Simulation summary

| Crystal | Space group | Method | Result |
|---|---|---|---|
| AuLuO2 | No. 194 | DFT (r2SCAN) | conventional cell volume 125.0 Å³; number of atoms in the cell 8 |
| AsCaIMg | No. 166 | r2SCAN+D3(BJ) | conventional cell volume (hexagonal axes) 698.8 Å³; number of atoms in the cell 24 |
| CoMn3 | No. 59 | PET-OMat-S (machine-learned potential) | conventional cell volume 84.26 Å³; number of atoms in the cell 8; volume per atom 10.53 Å³ |
| SnBi | R-3m | PET-OMat-S (machine-learned potential) | conventional cell volume (hexagonal axes, 6 atoms) 180.3 Å³; volume per atom 30.05 Å³ |
| Hf2N5Si3 | No. 139 | SevenNet-0 (machine-learned potential) | conventional cell volume 200.2 Å³; number of atoms in the cell 20; volume per atom 10.01 Å³ |
| RuTa2W2 | No. 69 | hybrid DFT (HSE06) | conventional cell volume (Z = 4) 322.7 Å³; volume per atom 16.14 Å³ |
| O6Pb2ScTa | No. 87 | hybrid DFT (HSE06) | conventional cell volume 266.8 Å³; number of formula units Z 2; volume per atom 13.34 Å³ |
| Ni8Fe3S12 | P-31m | DFT (r2SCAN) | conventional cell volume 338.3 Å³; number of formula units Z 1 |
| Cl8Hg2K2Pt | No. 12 | r2SCAN+rVV10 | conventional cell volume (26 atoms) 672.9 Å³; volume per atom 25.88 Å³ |
| BaGe2Mg2 | No. 139 | DFT (r2SCAN) | conventional cell volume 247.4 Å³; number of atoms in the cell 10; volume per atom 24.74 Å³ |
| Ti2Ag | I4/mmm | DFT (r2SCAN) | conventional cell volume 102.7 Å³; number of atoms in the cell 6 |
| AuLi2Sb | No. 216 | HSEsol | conventional cell volume 272.5 Å³; number of formula units Z 4 |